Calculated properties

Task: estimate the DFT-PBEsol result for the (10-1) surface plane of CdZr4N6 (C2/m).
Answer: surface energy 1.16 J/m²

Task: estimate the DFT-r2SCAN result for the (103) surface plane of CeMoN2 (Pnma).
Answer: surface energy 1.64 J/m²

Q: What does DFT-r2SCAN give for the (100) surface of Fe5Sn2B (I4/mcm) (remark: perhaps lowered by a distortion)?
A: The surface energy is 1.00 J/m².

Q: What does DFT-r2SCAN give for the (10-1) surface plane of Zr4Cu2In5 (P2/m)?
A: The surface energy is 1.20 J/m².

Task: estimate the DFT-r2SCAN result for the (111) surface plane of MnCo3B2 (Fmm2).
Answer: surface energy 2.56 J/m²

Q: What does DFT-r2SCAN give for the (10-10) surface plane of Nd2Mn3Cu9As7 (P-6)?
A: The surface energy is 0.97 J/m².

Q: What does DFT-r2SCAN give for the (11-20) surface plane of 33R-SiC (outermost layer SiC, subsurface SiC)?
A: The surface energy is 3.08 J/m².
Measurements on SiC (phase not stated) find a mean surface energy of 2.8 J/m² (ceramic).

Task: estimate the DFT-HSE06 result for the (100) surface plane of YFe2GeP (I4mm) (3.9 Å film) (remark: doubtful: it includes the strain energy of another functional's geometry).
Answer: surface energy 1.04 J/m²

Q: What does DFT-r2SCAN give for the (112) surface plane of HfTi3Sb2 (I4mm)?
A: The surface energy is 1.35 J/m².

Q: What does DFT-r2SCAN give for the (210) surface plane of Zr6Co7Al16 (Fm-3m)?
A: The surface energy is 2.14 J/m².

Q: What does r2SCAN+rVV10 give for the (310) surface plane of Ni9As8 (Fm-3m) (no spin)?
A: The surface energy is 1.25 J/m².

Q: What does DFT-r2SCAN give for the (100) surface plane of Sc3IrO (Cmcm) (outermost layer Sc3IrO, subsurface Sc3IrO)?
A: The surface energy is 1.47 J/m².

Q: What does DFT-PBEsol give for the (001) surface plane of RaAg2SiSe4 (I222) (12.5 Å film)?
A: The surface energy is 0.30 J/m².

Task: estimate the r2SCAN+rVV10 result for the (201) surface of Cs2HgSiTe4 (C2/c) (remark: perhaps lowered by a distortion).
Answer: surface energy 0.24 J/m²

Task: estimate the DFT-r2SCAN result for the (131) surface plane of Ta4SiC2 (Cmcm).
Answer: surface energy 2.30 J/m²

Task: estimate the DFT-r2SCAN result for the (100) surface plane of NbCoRuZn (F-43m) (outermost layer half a layer of CoRu, subsurface NbZn).
Answer: surface energy 2.74 J/m²

Task: estimate the r2SCAN+rVV10 result for the (0001) surface plane of CdI (R3m).
Answer: surface energy 0.10 J/m²

Q: What does DFT-r2SCAN give for the (110) surface plane of eulytite (Bi4Si3O12) (outermost layer half a layer of O, subsurface half a layer of Bi, half a layer of O, Si, 2 O, Bi, O, O, Si, O, O, Bi, 2 O, Si and 2 O)?
A: The surface energy is 0.86 J/m².

Q: What does DFT-r2SCAN give for the (100) surface plane of Ni3Ga2Al (P1) (no spin)?
A: The surface energy is 1.66 J/m².

Q: What does r2SCAN+D4 give for the (01-4) surface plane of Y2Hg9Ge4F24 (P-1) (remark: perhaps lowered by a distortion)?
A: The surface energy is 0.33 J/m².

Q: What does PET-OMat-S (machine-learned potential) give for the (100) surface plane of PtNi2Ga (I-4m2) (5.6 Å film)?
A: The surface energy is 1.81 J/m².

Task: estimate the DFT-r2SCAN result for the (001) surface plane of Sr2Bi2O5 (P21/m) (outermost layer Bi, subsurface 2 O).
Answer: surface energy 0.49 J/m²

Q: What does DFT-r2SCAN give for the (116) surface plane of La2PtO4 (I4/mmm) (remark: perhaps lowered by a distortion)?
A: The surface energy is 1.04 J/m².

Task: estimate the DFT-r2SCAN result for the (10-12) surface plane of TaBeSi (P63/mmc).
Answer: surface energy 1.31 J/m²

Q: What does MACE-MPA-0 (machine-learned potential) give for the (001) surface plane of KInGe2O6 (C2/c) (5.4 Å film)?
A: The surface energy is 0.84 J/m².

Q: What does DFT-r2SCAN give for the (114) surface plane of Mn3Fe (Immm)?
A: The surface energy is 2.17 J/m².

Task: estimate the DFT-r2SCAN result for the (100) surface plane of LaCuNiGe2 (I-4m2) (6.3 Å film).
Answer: surface energy 1.45 J/m²

Q: What does DFT-r2SCAN give for the (110) surface of CaCo2Ga3 (Cmcm) (ending in half a plane of Ga over half a plane of Ga and Ca)?
A: The surface energy is 1.25 J/m².

Task: estimate the DFT-r2SCAN result for the (111) surface of Ti2Ta3B6 (Cmmm).
Answer: surface energy 3.33 J/m²

Q: What does r2SCAN+rVV10 give for the (110) surface plane of TlGaSe2 (C2/c)?
A: The surface energy is 0.21 J/m².

Task: estimate the DFT-r2SCAN result for the (111) surface plane of Cu3Au-type Pt3Cd.
Answer: surface energy 1.36 J/m²

Task: estimate the DFT-r2SCAN result for the (102) surface of CuCd2InS4 (I-42m).
Answer: surface energy 0.51 J/m²